[HSE06] InScGe2O7 in C2, C2 order with 100% unlike pairs: V/N = 12.7 Å^3/atom
[LDA] W3MoRu2 in Cmmm: V/N = 14.8 Å^3/atom
[LDA] RuCo3GeSi3 in R3: V/N = 11.4 Å^3/atom
[PBEsol] Ir7Cd in Fm-3m: V/N = 14.5 Å^3/atom
[r2SCAN+rVV10] Sr4SbAsN in Cmcm: V/N = 29.4 Å^3/atom
[PBEsol] Fe6Be3Ga2Si5 in P4/mmm: V/N = 10.5 Å^3/atom
[MACE-MPA-0 (machine-learned potential)] La4Sc2O in I4/mmm: V/N = 30.3 Å^3/atom
[r2SCAN] RuPdPt2 in R-3m: V/N = 14.7 Å^3/atom